Calculated properties

| Compound | Symmetry | Method | Rms displacement at 298 K (Na, c) [Å] | Rms displacement at 298 K (Na, perpendicular to c) [Å] | Rms displacement at 298 K (Ce, c) [Å] | Rms displacement at 298 K (Ce, perpendicular to c) [Å] | Rms displacement at 298 K (Se, c) [Å] | Rms displacement at 298 K (Se, perpendicular to c) [Å] |
|---|---|---|---|---|---|---|---|---|
| NaCeSe2 | R-3m | r2SCAN+rVV10 | 0.132 | 0.147 | 0.108 | 0.083 | 0.102 | 0.095 |